Calculated properties

compound  symmetry  method  remark  result
BeCN2  I-4m2  r2SCAN meta-GGA  -  Cv (T = 50 K) 2.8 J/(mol K); Cv (T = 100 K) 12.4 J/(mol K); Cv (T = 200 K) 36.0 J/(mol K); Cv (T = 298 K) 53.2 J/(mol K); Cv (T = 600 K) 78.0 J/(mol K); Cv (T = 1000 K) 89.2 J/(mol K)
VCu2Zn  P4/mmm  PET-OMat, harmonic, on a structure that the potential relaxed and DFT didn't  -  edge ratio ν_high/ν_low of the lowest-lying vibrational band gap predicted by an ML potential (1 for a gapless spectrum) 1; MLIP zero-point energy E_ZPE 31.0 meV/atom; vibrational entropy at 298 K by a learned potential 130.8 J/(mol K)
CrMnRh2  Cmmm, no. 65  r2SCAN meta-GGA  -  E_coh 4.69 eV/atom; DOS(E_F) 0.87 per eV per atom; bare linear specific-heat coefficient γ_b 8.24 mJ/(mol K²); density ρ 9.55 g/cc
PtGeO4  P2/m, no. 10  r2SCAN, quasi-harmonic to first order, at constant pressure, with the electrons' part, if any  -  C_P (r²SCAN, T = 300 K) 106.2 J/(mol K)
Sc6Mn2Ga  Immm, no. 71  r2SCAN meta-GGA  -  distance to the convex hull 66 meV/atom; E_coh 3.88 eV/atom; DOS(E_F) 0.87 per eV per atom; bare linear specific-heat coefficient γ_b 18.45 mJ/(mol K²); density ρ 3.96 g/cc
TiWMoCo5  Amm2, no. 38  PBEsol+DMFT  -  Sommerfeld coefficient γ 31.928 mJ/(mol K²)
MgV2O2F8  C2/m, no. 12  r2SCAN+rVV10  -  vibrational contribution to the entropy at 50 K 26 J/(mol K); vibrational contribution to the entropy at 100 K 81 J/(mol K); vibrational contribution to the entropy at 200 K 191 J/(mol K); vibrational contribution to the entropy at 298 K 282 J/(mol K); vibrational contribution to the entropy at 600 K 476 J/(mol K); vibrational contribution to the entropy at 1000 K 633 J/(mol K)
amorphous (In2O3)0.61(Al2O3)0.39  -  r2SCAN+rVV10  a learned potential made the glass  vibrational entropy at 300 K 2.29 k_B per atom; zero-point energy (ZPE) 72.0 meV/atom
CaPu2F7  R-3m, no. 166  r2SCAN meta-GGA  -  distance to the convex hull 63 meV/atom; E_coh 5.48 eV/atom; DOS(E_F) 0.87 per eV per atom; bare linear specific-heat coefficient γ_b 20.5 mJ/(mol K²); density ρ 6.82 g/cc; ΔH_f (incl. SOC) -3.952 eV/atom
VMoTaO6  P-42_1m, no. 113  PBEsol+DMFT  -  Sommerfeld coefficient γ 8.667 mJ/(mol K²)
Ta2ON2  Pmn2_1, no. 31  PET-MAD, harmonic, on a structure that the potential relaxed and DFT didn't  -  edge ratio ν_high/ν_low of the lowest-lying vibrational band gap predicted by an ML potential (1 for a gapless spectrum) 1.07; MLIP zero-point energy E_ZPE 68.5 meV/atom; vibrational entropy at 298 K by a learned potential 96.5 J/(mol K)
Pd2In  C2/m  r2SCAN meta-GGA  -  distance to the convex hull 0.0 meV/atom; E_coh 4.09 eV/atom; DOS(E_F) 0.26 per eV per atom; bare linear specific-heat coefficient γ_b 1.86 mJ/(mol K²); density ρ 11 g/cc